DFT results

monoclinic Sc3RbK2Te6 (#8)
functional: PBEsol
remark: doubtful
hole eff. mass (directional harmonic avg.): 0.304 m0

rhombohedral SnSc2SrO6 (#146)
functional: PBEsol
hole eff. mass (directional harmonic avg.): 2.043 m0

hexagonal PdSrO3 (#182)
functional: r2SCAN+D3(BJ)
hole eff. mass (directional harmonic avg.): 2.576 m0

rhombohedral AgCsBr2 (#166)
functional: TASK
remark: doubtful
hole eff. mass (directional harmonic avg.): 1.377 m0

tetragonal VNbGa4P2O16 (#82)
functional: HSE06
remark: doubtful
hole eff. mass (directional harmonic avg.): 8.548 m0

Bi4S3O4 (Amm2)
functional: SCAN+rVV10
remark: doubtful
hole eff. mass (directional harmonic avg.): 0.631 m0

orthorhombic BiIrS (#29)
functional: r2SCAN+rVV10+SOC
hole eff. mass (directional harmonic avg.): 0.564 m0

Sn2Zn2Se3Te (Cm)
functional: LDA
remark: doubtful: the gap is so narrow that the bands may be inverted
hole eff. mass (directional harmonic avg.): 0.625 m0

SrO (P63/mmc), -1% biaxial strain in the (11-20) plane
functional: PBEsol
hole eff. mass (directional harmonic avg.): 0.753 m0
median ħω of optical transitions: 8.272 eV
strain energy: 2.202 meV/atom
mean biaxial stress (tension positive): -1.973 GPa

monoclinic Pb5Cd3O8 (#8)
functional: PBEsol
hole eff. mass (directional harmonic avg.): 0.646 m0

tetragonal Ti2ZrSnO8 (#89)
functional: LAK
remark: doubtful
hole eff. mass (directional harmonic avg.): 2.167 m0

monoclinic CaAsPN4 (#9)
functional: optB88-vdW
hole eff. mass (directional harmonic avg.): 1.661 m0

dry ice (carbon dioxide), at 2 GPa
functional: rVV10
remark: doubtful
hole eff. mass (directional harmonic avg.): 3.612 m0

orthorhombic CdBeSSe (#26)
functional: PBEsol
hole eff. mass (directional harmonic avg.): 0.422 m0
polycrystalline shear modulus in the Voigt-Reuss-Hill approximation: 28.53 GPa
aggregate Young's modulus Y (VRH): 75.23 GPa
Poisson's ratio (Hill): 0.318
longitudinal sound speed in the polycrystalline material: 4.748 km/s

Na7LiO4 (P-43m)
functional: PBEsol
remark: doubtful
hole eff. mass (directional harmonic avg.): 1.393 m0

CaSc2O4 (Fd-3m)
functional: BLYP
hole eff. mass (directional harmonic avg.): 1.633 m0

tetragonal Zn2NaCsP2 (#99)
functional: PBEsol+SOC
hole eff. mass (directional harmonic avg.): 0.482 m0

monoclinic NbBiSr2O6 (#12)
functional: PBEsol
hole eff. mass (directional harmonic avg.): 0.459 m0
polycrystalline shear modulus in the Voigt-Reuss-Hill approximation: 50.48 GPa
aggregate Young's modulus Y (VRH): 134.5 GPa
Poisson's ratio (Hill): 0.332
longitudinal sound speed in the polycrystalline material: 5.550 km/s

orthorhombic Si2CN4 (#41), -0.5% uniaxial strain along [010]
functional: r2SCAN
remark: doubtful
hole eff. mass (directional harmonic avg.): 1.968 m0

Pb4O2SBr2 (C2/m)
functional: PBEsol
hole eff. mass (directional harmonic avg.): 1.249 m0
polycrystalline shear modulus in the Voigt-Reuss-Hill approximation: 14.93 GPa
aggregate Young's modulus Y (VRH): 38.59 GPa
Poisson's ratio (Hill): 0.292
longitudinal sound speed in the polycrystalline material: 2.556 km/s

hexagonal antimony pentachloride (#194), at 0.5 GPa
functional: r2SCAN+D3(BJ)
hole eff. mass (directional harmonic avg.): 3.562 m0

monoclinic C8H4N2S2 (#14)
functional: LDA
hole eff. mass (directional harmonic avg.): 3.063 m0

trigonal ordered Cd0.625Hg0.375S (#156), +1.6% biaxial strain in the (11-20) plane
functional: GLLB-SC
hole eff. mass (directional harmonic avg.): 0.355 m0

orthorhombic ordered Hg0.5Zn0.5Se (#26)
functional: SCAN
hole eff. mass (directional harmonic avg.): 0.105 m0